Simulation summary

Q: What does GGA-PBEsol give for SnTi<sub>2</sub>CaO<sub>6</sub> (Fm-3m, no. 225)?
A: The compression modulus is 190 GPa.

In the lab, NaI (Fm-3m) shows a bulk modulus of 15.1 GPa (rocksalt, 293 K).
Task: estimate the GGA-PBE result for NaI (Fm-3m).
Answer: compression modulus 15 GPa

Task: estimate the GGA-PBE result for AlB2-type NbB2 (P6/mmm).
Answer: compression modulus 288 GPa

Q: What does r²SCAN give for BeFeB (Pnma, no. 62)?
A: The compression modulus is 223 GPa.